DFT results

With r2SCAN, we obtain for MgZr2Zn in P4mm, #99 an unscreened free-carrier plasma energy ħω_p of 3.75 eV, a smallest principal value of unscreened ħω_p of 2.63 eV, a lowest bulk plasmon energy of 14.74 eV, a plasmonic figure of merit −ε′/ε″ at 633 nm of 0.08, an αs (opaque sample) of 39 % and a visible transmittance T_vis at a film thickness of 10 nm of 21 %. Calculations on hcp iridium with r2SCAN yield an unscreened free-carrier plasma energy ħω_p of 9.51 eV, a plasmonic figure of merit −ε′/ε″ at 633 nm of 0.24, an αs (opaque sample) of 25 %, a visible transmittance T_vis at a film thickness of 10 nm of 11 % and an average interband contribution to Im(ε) in the 800–2500 nm range of 41. Calculations on BaNiAs in Pnma, #62 with r2SCAN+rVV10 yield an unscreened free-carrier plasma energy ħω_p of 2.02 eV, a smallest principal value of unscreened ħω_p of 0.97 eV, a lowest bulk plasmon energy of 10.96 eV, an αs (opaque sample) of 61 %, a visible transmittance T_vis at a film thickness of 10 nm of 46 % and a hyperbolic bandwidth of 0.17 eV. Calculations on YZrPd4Al2 in P-6m2, #187 with r2SCAN yield an unscreened free-carrier plasma energy ħω_p of 4.48 eV, a smallest principal value of unscreened ħω_p of 3.19 eV, a lowest bulk plasmon energy of 13.31 eV, a plasmonic figure of merit −ε′/ε″ at 633 nm of 0.01, an αs (opaque sample) of 42 % and a visible transmittance T_vis at a film thickness of 10 nm of 40 %. With r2SCAN, we obtain for La2YCu2 in P4/mbm, #127 an unscreened free-carrier plasma energy ħω_p of 2.91 eV, a lowest bulk plasmon energy of 11.32 eV, a plasmonic figure of merit −ε′/ε″ at 633 nm of 0.71, an αs (opaque sample) of 35 %, a visible transmittance T_vis at a film thickness of 10 nm of 35 % and a hyperbolic bandwidth of 0.00 eV. Calculations on RuPdZnGa in Pmmm, #47 with r2SCAN yield an unscreened free-carrier plasma energy ħω_p of 5.14 eV, a smallest principal value of unscreened ħω_p of 4.11 eV, a lowest bulk plasmon energy of 19.44 eV, an αs (opaque sample) of 45 %, a visible transmittance T_vis at a film thickness of 10 nm of 25 % and a hyperbolic bandwidth of 0.00 eV. With r2SCAN, we obtain for LaNiGe2 in Cmmm an unscreened free-carrier plasma energy ħω_p of 3.87 eV, a smallest principal value of unscreened ħω_p of 2.16 eV, a lowest bulk plasmon energy of 14.83 eV, a plasmonic figure of merit −ε′/ε″ at 633 nm of 0.05, an αs (opaque sample) of 45 % and a visible transmittance T_vis at a film thickness of 10 nm of 29 %. With r2SCAN, we obtain for CaRuPtGe2 in I-4m2, #119 an unscreened free-carrier plasma energy ħω_p of 4.11 eV, a smallest principal value of unscreened ħω_p of 3.76 eV, a lowest bulk plasmon energy of 14.83 eV, an αs (opaque sample) of 50 %, a visible transmittance T_vis at a film thickness of 10 nm of 32 % and a hyperbolic bandwidth of 0.00 eV. Calculations on SrCaGa4 in Imm2, #44 with r2SCAN yield an unscreened free-carrier plasma energy ħω_p of 2.82 eV, a smallest principal value of unscreened ħω_p of 2.43 eV, a lowest bulk plasmon energy of 12.74 eV, an αs (opaque sample) of 43 %, a visible transmittance T_vis at a film thickness of 10 nm of 14 % and a hyperbolic bandwidth of 0.00 eV. With r2SCAN, we obtain for La2CdIn in Fm-3m an unscreened free-carrier plasma energy ħω_p of 2.61 eV, a lowest bulk plasmon energy of 11.29 eV, a plasmonic figure of merit −ε′/ε″ at 633 nm of 0.09, an αs (opaque sample) of 41 %, a visible transmittance T_vis at a film thickness of 10 nm of 22 % and an average interband contribution to Im(ε) in the 800–2500 nm range of 38. With r2SCAN, we obtain for Ta3W2Mo3 in Immm an unscreened free-carrier plasma energy ħω_p of 6.69 eV, a smallest principal value of unscreened ħω_p of 5.52 eV, a lowest bulk plasmon energy of 15.26 eV, a plasmonic figure of merit −ε′/ε″ at 633 nm of 0.13, an αs (opaque sample) of 36 % and a visible transmittance T_vis at a film thickness of 10 nm of 19 %. With r2SCAN, we obtain for Sc5P4O in I4, #79 an unscreened free-carrier plasma energy ħω_p of 3.19 eV, a smallest principal value of unscreened ħω_p of 2.94 eV, a lowest bulk plasmon energy of 1.00 eV, an energy width of the transparent range above the plasmon of 0.00 eV, an αs (opaque sample) of 61 % and a visible transmittance T_vis at a film thickness of 10 nm of 38 %. With r2SCAN, we obtain for YMg3Pt in P2_1/m, #11 an unscreened free-carrier plasma energy ħω_p of 3.84 eV, a smallest principal value of unscreened ħω_p of 3.45 eV, a lowest bulk plasmon energy of 10.89 eV, a plasmonic figure of merit −ε′/ε″ at 633 nm of 0.56, an αs (opaque sample) of 32 % and a visible transmittance T_vis at a film thickness of 10 nm of 27 %. Calculations on V4Mo3Ir in P4/mmm with r2SCAN yield an unscreened free-carrier plasma energy ħω_p of 5.17 eV, a smallest principal value of unscreened ħω_p of 5.08 eV, a lowest bulk plasmon energy of 11.33 eV, a plasmonic figure of merit −ε′/ε″ at 633 nm of 0.03, an αs (opaque sample) of 34 % and a visible transmittance T_vis at a film thickness of 10 nm of 14 %. Calculations on CaZn2Ga2 in I4/mmm, #139 with r2SCAN yield an unscreened free-carrier plasma energy ħω_p of 6.39 eV, a smallest principal value of unscreened ħω_p of 5.96 eV, a lowest bulk plasmon energy of 13.05 eV, an αs (opaque sample) of 39 %, a visible transmittance T_vis at a film thickness of 10 nm of 24 % and a hyperbolic bandwidth of 0.00 eV. Calculations on ScGa2 in Imma, #74 with r2SCAN yield an unscreened free-carrier plasma energy ħω_p of 4.36 eV, a smallest principal value of unscreened ħω_p of 4.01 eV, a lowest bulk plasmon energy of 14.70 eV, an αs (opaque sample) of 43 %, a visible transmittance T_vis at a film thickness of 10 nm of 20 % and a hyperbolic bandwidth of 0.00 eV. With r2SCAN, we obtain for NbV3Mo2 in P4/mmm, #123 an unscreened free-carrier plasma energy ħω_p of 6.35 eV, a smallest principal value of unscreened ħω_p of 5.08 eV, a lowest bulk plasmon energy of 11.12 eV, a plasmonic figure of merit −ε′/ε″ at 633 nm of 0.06, an αs (opaque sample) of 33 % and a visible transmittance T_vis at a film thickness of 10 nm of 15 %. Calculations on dititanium oxide (Ti2O) in Pnnm, #58 with r2SCAN yield an unscreened free-carrier plasma energy ħω_p of 2.38 eV, a smallest principal value of unscreened ħω_p of 1.47 eV, a lowest bulk plasmon energy of 6.83 eV, an αs (opaque sample) of 47 %, a visible transmittance T_vis at a film thickness of 10 nm of 21 % and a hyperbolic bandwidth of 0.00 eV. Calculations on TiNbMnFe in P4mm, #99 with r2SCAN yield an unscreened free-carrier plasma energy ħω_p of 3.41 eV, a smallest principal value of unscreened ħω_p of 2.64 eV, a lowest bulk plasmon energy of 10.87 eV, an αs (opaque sample) of 40 %, a visible transmittance T_vis at a film thickness of 10 nm of 11 % and a hyperbolic bandwidth of 0.00 eV. Calculations on TaPtSi in P-62m, #189 with r2SCAN yield an unscreened free-carrier plasma energy ħω_p of 2.60 eV, a smallest principal value of unscreened ħω_p of 2.44 eV, a lowest bulk plasmon energy of 22.52 eV, an αs (opaque sample) of 49 %, a visible transmittance T_vis at a film thickness of 10 nm of 26 % and a hyperbolic bandwidth of 0.00 eV. With r2SCAN, we obtain for Ag3GaAl in Cmcm, #63 an unscreened free-carrier plasma energy ħω_p of 6.34 eV, a smallest principal value of unscreened ħω_p of 5.37 eV, a lowest bulk plasmon energy of 11.47 eV, a plasmonic figure of merit −ε′/ε″ at 633 nm of 0.97, an αs (opaque sample) of 24 % and a visible transmittance T_vis at a film thickness of 10 nm of 20 %. Calculations on NbNi6Cu5 in P2/m, #10 with r2SCAN yield an unscreened free-carrier plasma energy ħω_p of 3.54 eV, a smallest principal value of unscreened ħω_p of 2.88 eV, a lowest bulk plasmon energy of 11.83 eV, a plasmonic figure of merit −ε′/ε″ at 633 nm of 0.44, an αs (opaque sample) of 34 % and a visible transmittance T_vis at a film thickness of 10 nm of 19 %. With r2SCAN, we obtain for NbVNi6 in Pmm2, #25 an unscreened free-carrier plasma energy ħω_p of 3.12 eV, a smallest principal value of unscreened ħω_p of 2.55 eV, a lowest bulk plasmon energy of 10.08 eV, an αs (opaque sample) of 37 %, a visible transmittance T_vis at a film thickness of 10 nm of 10 % and a hyperbolic bandwidth of 0.00 eV. Calculations on YMg3Pd12 in P4/mmm, #123 with r2SCAN yield an unscreened free-carrier plasma energy ħω_p of 4.37 eV, a smallest principal value of unscreened ħω_p of 3.89 eV, a plasmonic figure of merit −ε′/ε″ at 633 nm of 0.05, an αs (opaque sample) of 38 %, a visible transmittance T_vis at a film thickness of 10 nm of 25 % and a hyperbolic bandwidth of 0.00 eV. With r2SCAN, we obtain for ScTi4Fe5 in P4/mmm, #123 an unscreened free-carrier plasma energy ħω_p of 4.04 eV, a smallest principal value of unscreened ħω_p of 3.50 eV, a lowest bulk plasmon energy of 10.83 eV, an αs (opaque sample) of 45 %, a visible transmittance T_vis at a film thickness of 10 nm of 12 % and a hyperbolic bandwidth of 0.00 eV. Calculations on FeCoRhGa in F-43m, #216 with r2SCAN yield an unscreened free-carrier plasma energy ħω_p of 5.43 eV, a lowest bulk plasmon energy of 1.12 eV, an energy width of the transparent range above the plasmon of 0.00 eV, an αs (opaque sample) of 43 %, a visible transmittance T_vis at a film thickness of 10 nm of 15 % and an average interband contribution to Im(ε) in the 800–2500 nm range of 8.1. Calculations on EuPuF6 in R-3m, #166 with r2SCAN+U yield an unscreened free-carrier plasma energy ħω_p of 0.50 eV, a lowest bulk plasmon energy of 0.37 eV, an onset of interband transitions of 9.48 eV, an energy width of the transparent range above the plasmon of 9.11 eV, an αs (opaque sample) of 97 % and a visible transmittance T_vis at a film thickness of 10 nm of 97 %. With r2SCAN, we obtain for Mg2Pd4AuSb in R-3m, #166 an unscreened free-carrier plasma energy ħω_p of 5.40 eV, a smallest principal value of unscreened ħω_p of 4.46 eV, a lowest bulk plasmon energy of 13.45 eV, a plasmonic figure of merit −ε′/ε″ at 633 nm of 0.51, an αs (opaque sample) of 36 % and a visible transmittance T_vis at a film thickness of 10 nm of 42 %. Calculations on Zr2ZnSb in P2_1/m, #11 with r2SCAN yield an unscreened free-carrier plasma energy ħω_p of 3.42 eV, a smallest principal value of unscreened ħω_p of 2.56 eV, a lowest bulk plasmon energy of 16.39 eV, an αs (opaque sample) of 50 %, a visible transmittance T_vis at a film thickness of 10 nm of 28 % and a hyperbolic bandwidth of 0.00 eV. Calculations on Pa2Ir6B in Fm-3m, #225 with r2SCAN yield an unscreened free-carrier plasma energy ħω_p of 3.34 eV, a lowest bulk plasmon energy of 14.41 eV, an αs (opaque sample) of 46 %, a visible transmittance T_vis at a film thickness of 10 nm of 19 % and an average interband contribution to Im(ε) in the 800–2500 nm range of 36. With r2SCAN+rVV10, we obtain for ScTa2S6 in C2/m, #12 an unscreened free-carrier plasma energy ħω_p of 2.70 eV, a smallest principal value of unscreened ħω_p of 0.88 eV, a lowest bulk plasmon energy of 20.75 eV, an αs (opaque sample) of 66 %, a visible transmittance T_vis at a film thickness of 10 nm of 39 % and a hyperbolic bandwidth of 0.60 eV. With r2SCAN, we obtain for CaPtZn2Ge in Imm2, #44 an unscreened free-carrier plasma energy ħω_p of 5.68 eV, a smallest principal value of unscreened ħω_p of 5.43 eV, a lowest bulk plasmon energy of 14.13 eV, a plasmonic figure of merit −ε′/ε″ at 633 nm of 0.81, an αs (opaque sample) of 35 % and a visible transmittance T_vis at a film thickness of 10 nm of 41 %.